Calculated properties

Sr2Bi2Ti2OF2 in No. 139 by r2SCAN meta-GGA -> r.m.s. amplitude of thermal vibration of O along the c-axis at T = 298 K 0.105 angstrom, rms displacement of O perpendicular to c at 298 K 0.074 angstrom, r.m.s. amplitude of thermal vibration of F along the c-axis at T = 298 K 0.114 angstrom, rms displacement of F perpendicular to c at 298 K 0.099 angstrom
BeGaNS in P3m1 by r2SCAN meta-GGA -> bulk modulus B0 139 GPa
Ti2Sn3O10 in Cmm2 by HSE06, with a core hole and no reference -> average O 1s binding energy (HSE06, core hole) 526.90 eV
HfAl4C4 in P-3m1, (0001) surface, ending in Al over C, Al and C by r2SCAN meta-GGA -> electron work function 4.01 eV
GeAsS in No. 52, hole carriers by r²SCAN + SOC -> Seebeck coefficient S at T = 600 K and doping concentration 1e+18 cm⁻³ 740 μV K⁻¹, Seebeck coefficient S at T = 600 K and doping concentration 1e+19 cm⁻³ 542 μV K⁻¹, Seebeck coefficient S at T = 600 K and doping concentration 1e+20 cm⁻³ 346 μV K⁻¹, Seebeck coefficient S at T = 600 K and doping concentration 1e+21 cm⁻³ 160 μV K⁻¹
Fe8Cu in I4/mmm by r2SCAN meta-GGA -> elastic constant C11 199 GPa, elastic constant C12 177 GPa, elastic constant C13 150 GPa, elastic constant C33 197 GPa, elastic constant C44 110 GPa, elastic constant C66 88.3 GPa
Ba6Au3Sb in No. 11 by r2SCAN meta-GGA -> plasma energy ħω_p 1.29 eV, Fermi velocity vF (rms) 2.16 ×10⁵ m/s, ρλ 68.7 ×10⁻¹⁶ Ω m², min. plasma freq. 1.15 eV, largest intraband plasma frequency 1.48 eV, resistivity–mean free path product along the best axis 53.7 ×10⁻¹⁶ Ω m²
Mg3CdZn4Si6As12S2 in P1 by r²SCANh -> calculated lowest direct bandgap 2.30 eV, calculated electronic band gap Eg with SOC included 2.24 eV, energy above the convex hull of competing phases 43 meV atom⁻¹